| Crystal | Symmetry | System | Method | Result |
|---|---|---|---|---|
| FeTa2S6 | C2/m | - | r²SCAN+rVV10 | distance to the convex hull 53 meV/atom; E<sub>coh</sub> 5.39 eV atom⁻¹; N(E<sub>F</sub>) 0.14 per eV per atom; band-structure Sommerfeld coefficient γ<sub>band</sub> 2.97 mJ/(mol K²); mass per unit volume 5.85 g cm⁻³; DFT+SOC formation energy -0.938 eV atom⁻¹ |
| CoRh<sub>2</sub>Se<sub>6</sub> | - | (100)-oriented film, thickness t ≈ 9 Å (ordered-cell indices) | PBEsol+DMFT | Sommerfeld parameter γ 28.746 mJ/(mol K²) |
| AgTe<sub>2</sub>S<sub>4</sub> | C2/m | - | r²SCAN+rVV10 | distance to the convex hull 133 meV/atom; E<sub>coh</sub> 2.83 eV atom⁻¹; N(E<sub>F</sub>) 0.03 per eV per atom; band-structure Sommerfeld coefficient γ<sub>band</sub> 0.49 mJ/(mol K²); mass per unit volume 4.48 g cm⁻³; DFT+SOC formation energy 0.101 eV atom⁻¹ |
| Sc2PdSi2 | C2/m | - | r2SCAN | distance to the convex hull 13 meV/atom; E<sub>coh</sub> 5.25 eV atom⁻¹; N(E<sub>F</sub>) 0.41 per eV per atom; band-structure Sommerfeld coefficient γ<sub>band</sub> 4.85 mJ/(mol K²); mass per unit volume 4.85 g cm⁻³ |